Simulation summary

| Formula | Space group | Method | Result |
|---|---|---|---|
| Sc3SiSe2 | Immm | r²SCAN | avg. Bader vol. (Sc) 11.4 Å3; avg. Bader vol. (Si) 30.3 Å3; avg. Bader vol. (Se) 29.2 Å3 |
| ZrAsSe | P4/nmm | r²SCAN | avg. Bader vol. (Zr) 13.8 Å3; avg. Bader vol. (As) 20.0 Å3; avg. Bader vol. (Se) 25.8 Å3 |
| C6H6N2O | P21/c | r²SCAN+rVV10 | avg. Bader vol. (C) 9.6 Å3; avg. Bader vol. (H) 4.9 Å3; avg. Bader vol. (O) 16.6 Å3; avg. Bader vol. (N) 16.6 Å3 |
| Na2ScMoO4 | P2/m | r²SCAN+U | avg. Bader vol. (Na) 7.8 Å3; avg. Bader vol. (Sc) 8.3 Å3; avg. Bader vol. (Mo) 12.7 Å3; avg. Bader vol. (O) 14.2 Å3 |
| Ag6TcF12 | R-3 | r²SCAN | avg. Bader vol. (Ag) 18.4 Å3; avg. Bader vol. (Tc) 10.4 Å3; avg. Bader vol. (F) 13.7 Å3 |
| ThPt2Ge2 | P4/nmm | r²SCAN | avg. Bader vol. (Th) 21.9 Å3; avg. Bader vol. (Pt) 21.9 Å3; avg. Bader vol. (Ge) 14.8 Å3 |
| Rh4AuZn5 | P4/mmm | r²SCAN | avg. Bader vol. (Rh) 16.3 Å3; avg. Bader vol. (Au) 19.1 Å3; avg. Bader vol. (Zn) 10.6 Å3 |
| MgZnSnSe4 | I-4 | r²SCAN+rVV10 | avg. Bader vol. (Mg) 6.9 Å3; avg. Bader vol. (Zn) 14.8 Å3; avg. Bader vol. (Sn) 21.1 Å3; avg. Bader vol. (Se) 35.4 Å3 |
| Ba2BN2Br | R-3m | r²SCAN+rVV10 | avg. Bader vol. (Ba) 27.9 Å3; avg. Bader vol. (B) 4.5 Å3; avg. Bader vol. (N) 24.8 Å3; avg. Bader vol. (Br) 40.6 Å3 |
| Ca4GaSn3 | Pmm2 | r²SCAN | avg. Bader vol. (Ca) 16.1 Å3; avg. Bader vol. (Ga) 38.1 Å3; avg. Bader vol. (Sn) 44.1 Å3 |
| LuOsB4 | Pbam | r²SCAN | avg. Bader vol. (Lu) 11.9 Å3; avg. Bader vol. (Os) 15.1 Å3; avg. Bader vol. (B) 8.1 Å3 |
| BaSn(BO3)2 | R-3 | r²SCAN | avg. Bader vol. (Ba) 24.4 Å3; avg. Bader vol. (Sn) 9.6 Å3; avg. Bader vol. (B) 1.7 Å3; avg. Bader vol. (O) 15.3 Å3 |